{"compound": "mercury sulfide", "space_group": "P3₁21", "method": "PBEsol", "unit cell volume (6 atoms) [Å³]": 123.6}
{"compound": "NaCu₂O₃", "space_group": "Cmmm", "method": "r2SCAN", "cell volume (Z = 2) [Å³]": 140.8}
{"compound": "CaLa₂Cd₃", "space_group": "P4/mmm", "method": "HISS", "unit cell volume (6 atoms) [Å³]": 182.5}
{"compound": "fcc cobalt", "method": "PBEsol", "unit cell volume [Å³]": 42.12, "number of atoms in the cell": 4}
{"compound": "RuNi₅", "space_group": "Pmmn", "method": "PBEsol", "unit cell volume (Z = 2) [Å³]": 131.0}
{"compound": "Mn₂FeCo", "space_group": "Pmmm", "method": "SevenNet-l3i5 (machine-learned potential)", "remark": "doubtful: it relaxed to a cell whose proportions differ from the given one's by over 8%", "unit cell volume [Å³]": 42.29, "number of formula units Z": 1}
{"compound": "Ni₆SnAs", "space_group": "P4/mmm", "method": "N12", "unit cell volume [Å³]": 93.47, "number of formula units Z": 1, "volume per atom [Å³]": 11.68}
{"compound": "MgPb3S4", "space_group": "C2/m", "method": "HSE06", "cell volume V [Å³]": 390.7, "number of atoms in the cell": 16}
{"compound": "Ag₂Zn₂In₂TeSe₅", "space_group": "P1", "method": "HISS", "unit-cell volume [Å³]": 323.8, "number of formula units Z": 1}
{"compound": "In₄AlSbAs₆", "space_group": "C222", "method": "PBE", "volume of the conventional unit cell [Å³]": 702.3, "number of atoms in the cell": 24, "volume per atom [Å³]": 29.26}
{"compound": "Gd₆MgSb₂", "space_group": "P-62m", "method": "PBE", "unit-cell volume (9 atoms) [Å³]": 271.3}
{"compound": "CaMn₄Sn₆", "space_group": "I-42m", "method": "r2SCAN", "cell volume V (22 atoms) [Å³]": 489.1}
{"compound": "LaPtSb", "space_group": "F-43m", "method": "PBE", "cell volume V [Å³]": 323.5, "number of atoms in the cell": 12, "volume per atom [Å³]": 26.96}
{"compound": "fcc Ir", "space_group": "Fm-3m", "method": "PBE", "unit cell volume (4 atoms) [Å³]": 58.06, "volume per atom [Å³]": 14.52}
{"compound": "ramsdellite-type titanium dioxide", "method": "PBEsol", "unit cell volume [Å³]": 135.4, "number of formula units Z": 4}
{"compound": "Zn₂SeTe", "space_group": "P3m1", "method": "PET-OMAD-S (machine-learned potential)", "volume of the conventional unit cell [Å³]": 402.9, "number of formula units Z": 4}